Computed values

V4ZnAlN2 [P-6m2] was studied in PBEsol+DMFT, where its electronic heat capacity coefficient γ equals 14.856 mJ/(mol K²).
Within PBEsol+DMFT, TiAu2Ga [P4/mmm] is found to have an electronic heat capacity coefficient γ of 12.976 mJ/(mol K²).
V11Co [Immm] ([001] axis strained uniaxially by -1.2%) was studied in PBEsol+DMFT, where its electronic heat capacity coefficient γ equals 41.21 mJ/(mol K²).
The (0001) surface of TaNi3 [P63/mmc] (8.5 Å film) was studied in PBEsol+DMFT, where its electronic heat capacity coefficient γ equals 6.756 mJ/(mol K²).